Computed values

Ca3Hg intermetallic (Pnma) was studied in DFT-PBE, where its magnetic moment per formula unit equals 0.00 μB.

Within r2SCAN+rVV10, HgLi2SiSe4 (P21) is found to have a net moment of 0.00 μB per formula unit.

cesium magnesium tin antimonide (Cs2MgSn2Sb4) (Ibam) was studied in DFT-PBE, where its net magnetic moment equals 0.00 μB/formula unit.

Within r2SCAN+SOC, SnFe3Ge2 (P6/mmm) (remark: other calculations of this phase find no net moment) is found to have a magnetic moment per formula unit of 6.61 μB.

Heusler InCu2Mn was studied in PW91, where its total spin moment equals 3.73 μB per formula unit.

quadruple perovskite Fe4Cu3LaO12 was studied in r2SCAN+U, where its magnetic moment per formula unit equals 0.00 μB.

PdNi3 intermetallic (Pmmn) was studied in DFT (LDA) (remark: another spin order may be lower), where its magnetic moment equals 2.25 μB/formula unit.

Within DFT (r2SCAN), Ni2MnGa (C2/m) is found to have a magnetic moment of 4.59 μB/formula unit.

Within hybrid DFT (HSE06), ThHf2O6 (C2/m) is found to have a total magnetic moment of 0.00 μB per formula unit.

Rb3As2Cl9 (P63/mmc) was studied in DFT (r2SCAN), where its total magnetic moment per formula unit equals 0.00 μB.

Ni3Sn7 intermetallic (Im-3m) was studied in DFT (r2SCAN), where its magnetic moment per formula unit equals 0.00 μB.

barium lanthanum magnesium oxide (BaLa2MgO5) (I4/mcm) was studied in DFT (r2SCAN), where its net magnetic moment equals 0.00 μB per formula unit.

thorium oxide (ThO) (Fm-3m) was studied in DFT-PBE, where its net magnetic moment equals 0.00 μB/formula unit.

Ir5Sn7 intermetallic (I4mm) was studied in DFT (r2SCAN), where its magnetic moment equals 0.00 μB per formula unit.

Within r2SCAN+U+rVV10, Mn2BeSi2O7 (P-421m) is found to have a total spin moment of 0.00 μB/formula unit.

Within DFT (r2SCAN), Ni2PdPt8 intermetallic (C2/m) is found to have a total magnetic moment of 4.45 μB/formula unit.

Within DFT (r2SCAN), K4MgZnSn2 intermetallic (C2/m) is found to have a magnetic moment of 0.00 μB per formula unit.

strontium ruthenium tin fluoride (SrRuSnF) (P4/nmm) was studied in DFT (r2SCAN) (remark: the magnetic order is undecided), where its total magnetic moment equals 0.91 μB/formula unit.

Nd4RuAl intermetallic (F-43m) was studied in r2SCAN+rVV10 (remark: 4f moments left out), where its net magnetic moment equals 0.00 μB/formula unit.

barium strontium ruthenium oxide (BaSrRu2O6) (Fm-3m) was studied in rSCAN (remark: another spin order may be lower), where its total spin moment equals 4.12 μB/formula unit.

Within DFT-PBE, LiMgBN2 (I-4m2) is found to have a total magnetic moment per formula unit of 0.00 μB.

Within PBEsol+U, VSrO2H (P4/mmm) is found to have a total magnetic moment of 0.00 μB/formula unit.

Within DFT (r2SCAN), Ba2YMgSb3 (P63/mmc) is found to have a total spin moment per formula unit of 0.00 μB.

manganese niobium telluride (Mn2NbTe4) (C2/m) was studied in DFT (r2SCAN) (remark: another spin order may be lower), where its net magnetic moment equals 8.98 μB/formula unit.